compound & space group & case & theory & remark & result \\
\hline
orthorhombic MoWTl$_{2}$O$_{8}$ & Pmmm & - & PBEsol+DMFT & - & largest lasting moment of a d shell in the paramagnet 0.403 μB; largest instantaneous moment of a d shell 1.635 μB; mass enhancement of the quasiparticles 1.244 \\
orthorhombic YMnRuGe$_{2}$ & F222 & - & PBEsol+DMFT & - & largest lasting moment of a d shell in the paramagnet 2.898 μB; largest instantaneous moment of a d shell 3.200 μB \\
Ni3B2 & C2/m & - & PBEsol+DMFT & - & largest lasting moment of a d shell in the paramagnet 0.046 μB; largest instantaneous moment of a d shell 1.058 μB; mass enhancement of the quasiparticles 1.245 \\
orthorhombic La$_{2}$Pd$_{2}$O$_{3}$N & Fmmm & - & PBEsol+DMFT & - & largest lasting moment of a d shell in the paramagnet 0.143 μB; largest instantaneous moment of a d shell 0.930 μB; mass enhancement of the quasiparticles 1.367 \\
hexagonal NiMoSb$_{2}$ & P6$_{3}$/mmc & - & PBEsol+DMFT & - & largest lasting moment of a d shell in the paramagnet 0.122 μB; largest instantaneous moment of a d shell 1.798 μB; mass enhancement of the quasiparticles 1.182 \\
cubic Co$_{7}$Sn & Fm-3m & +2.4% strain along [110], no Poisson relaxation & PBEsol+DMFT & - & largest lasting moment of a d shell in the paramagnet 0.999 μB; largest instantaneous moment of a d shell 1.718 μB; mass enhancement of the quasiparticles 2.259 \\
tetragonal Sr$_{2}$Ni$_{3}$Sb$_{4}$ & P-4m2 & - & PBEsol+DMFT & - & largest lasting moment of a d shell in the paramagnet 0.077 μB; largest instantaneous moment of a d shell 0.946 μB; mass enhancement of the quasiparticles 1.226 \\
monoclinic MnS$_{6}$F$_{2}$ & C2/m & - & PBEsol+DMFT & - & largest lasting moment of a d shell in the paramagnet 4.890 μB; largest instantaneous moment of a d shell 4.901 μB \\
tetragonal Hf$_{2}$Ti$_{2}$O & P4/mmm & at the lattice parameters of Hf$_{2}$Zr$_{2}$O & PBEsol+DMFT & - & largest lasting moment of a d shell in the paramagnet 0.209 μB; largest instantaneous moment of a d shell 1.629 μB; mass enhancement of the quasiparticles 1.176 \\
Ag2CrGaF8 & Cmmm & neutral F vacancy (next to 1 Cr), 24-atom cell & PBEsol+DMFT & - & largest lasting moment of a d shell in the paramagnet 3.903 μB; largest instantaneous moment of a d shell 3.936 μB \\
monoclinic Na$_{2}$Li$_{2}$RuO$_{4}$ & C2/m & - & PBEsol+DMFT & not the ground state & largest lasting moment of a d shell in the paramagnet 1.694 μB; largest instantaneous moment of a d shell 2.043 μB \\
rhombohedral BeCu$_{4}$S$_{5}$ & R3m & biaxially strained by +1% in the (11-20) plane, cell otherwise fixed & PBEsol+DMFT & - & largest lasting moment of a d shell in the paramagnet 0.033 μB; largest instantaneous moment of a d shell 0.562 μB; mass enhancement of the quasiparticles 1.039 \\
C15b HfNi$_{5}$ & - & - & PBEsol+DMFT & - & largest lasting moment of a d shell in the paramagnet 0.368 μB; largest instantaneous moment of a d shell 1.036 μB; mass enhancement of the quasiparticles 1.804 \\
D022 vanadium trialuminide & - & Co atom occupying an Al lattice site (site 2 of 2), 1 in every 27 substituted & PBEsol+DMFT & - & largest lasting moment of a d shell in the paramagnet 0.450 μB; largest instantaneous moment of a d shell 1.899 μB \\
monoclinic Ca$_{2}$Ag$_{2}$CuNi$_{7}$ & Pm & - & PBEsol+DMFT & - & largest lasting moment of a d shell in the paramagnet 0.264 μB; largest instantaneous moment of a d shell 0.990 μB; mass enhancement of the quasiparticles 2.010 \\
orthorhombic ScFeC$_{2}$ & Amm2 & -0.8% (001) biaxial strain & PBEsol+DMFT & - & largest lasting moment of a d shell in the paramagnet 0.513 μB; largest instantaneous moment of a d shell 1.780 μB; mass enhancement of the quasiparticles 1.524 \\
cubic TiIrCo$_{4}$ & F-43m & Fe atom occupying a Co lattice site, 1 in every 16 substituted & PBEsol+DMFT & - & largest lasting moment of a d shell in the paramagnet 1.838 μB; largest instantaneous moment of a d shell 2.364 μB \\
tetragonal Ni$_{6}$SiAs & P4/mmm & - & PBEsol+DMFT & - & largest lasting moment of a d shell in the paramagnet 0.077 μB; largest instantaneous moment of a d shell 1.009 μB; mass enhancement of the quasiparticles 1.409 \\
FeCo4 & P-6m2 & - & PBEsol+DMFT & - & largest lasting moment of a d shell in the paramagnet 0.992 μB; largest instantaneous moment of a d shell 2.069 μB \\
IrNi4Ag & P3m1 & - & PBEsol+DMFT & - & largest lasting moment of a d shell in the paramagnet 0.412 μB; largest instantaneous moment of a d shell 1.048 μB; mass enhancement of the quasiparticles 2.357 \\
monoclinic Ni$_{4}$Sn$_{3}$Sb & Cm & - & PBEsol+DMFT & - & largest lasting moment of a d shell in the paramagnet 0.061 μB; largest instantaneous moment of a d shell 0.966 μB; mass enhancement of the quasiparticles 1.212 \\
FeCo2Pt4Ni & P2/m & +0.5% biaxial strain in the (100) plane & PBEsol+DMFT & - & largest lasting moment of a d shell in the paramagnet 2.650 μB; largest instantaneous moment of a d shell 2.870 μB \\
tetragonal TaNbN & P4/nmm & - & PBEsol+DMFT & - & largest lasting moment of a d shell in the paramagnet 0.102 μB; largest instantaneous moment of a d shell 1.701 μB; mass enhancement of the quasiparticles 1.064 \\
orthorhombic MoAg$_{3}$ & Pmmm & - & PBEsol+DMFT & - & largest lasting moment of a d shell in the paramagnet 0.530 μB; largest instantaneous moment of a d shell 1.956 μB; mass enhancement of the quasiparticles 1.400 \\
rhombohedral Cd$_{2}$Fe$_{3}$Si & R-3m & +1.6% (0001) biaxial strain & PBEsol+DMFT & - & largest lasting moment of a d shell in the paramagnet 1.963 μB; largest instantaneous moment of a d shell 2.368 μB; mass enhancement of the quasiparticles 5.320 \\
LiBaCaCuO4 & Pmm2 & 2 + 2 superlattice & PBEsol+DMFT & - & largest lasting moment of a d shell in the paramagnet 0.016 μB; largest instantaneous moment of a d shell 0.808 μB \\
hexagonal MnPt$_{3}$ & P6$_{3}$/mmc & (0001) facet, film thickness 6.7 Å & PBEsol+DMFT & - & largest lasting moment of a d shell in the paramagnet 4.122 μB; largest instantaneous moment of a d shell 4.202 μB \\
Nb3B2 & P4/mbm & Pb substituting for Nb (12-fold site), 16.7% Pb & PBEsol+DMFT & - & largest lasting moment of a d shell in the paramagnet 0.071 μB; largest instantaneous moment of a d shell 1.703 μB \\
tetragonal Pt$_{5}$CoAl$_{4}$ & P4/mmm & - & PBEsol+DMFT & - & largest lasting moment of a d shell in the paramagnet 1.761 μB; largest instantaneous moment of a d shell 1.933 μB \\
monoclinic MoGaO$_{3}$ & P2$_{1}$/m & - & PBEsol+DMFT & not the ground state & largest lasting moment of a d shell in the paramagnet 2.773 μB; largest instantaneous moment of a d shell 2.934 μB \\
tetragonal ScRhIn$_{5}$ & P4/mmm & - & PBEsol+DMFT & - & largest lasting moment of a d shell in the paramagnet 0.000 μB; largest instantaneous moment of a d shell 1.108 μB; mass enhancement of the quasiparticles 1.018 \\
V4ZrS10 & P-3m1 & -1% biaxial strain in the (0001) plane & PBEsol+DMFT & - & largest lasting moment of a d shell in the paramagnet 0.581 μB; largest instantaneous moment of a d shell 1.860 μB; mass enhancement of the quasiparticles 1.520 \\